First-principles data

crystal; space group; method; hole mass (harmonic mean over directions) [m_e]
Lu2H2ClI3; P3m1; LDA; 1.076
Ba3In2As4; C2/c; r2SCAN+D4; 0.337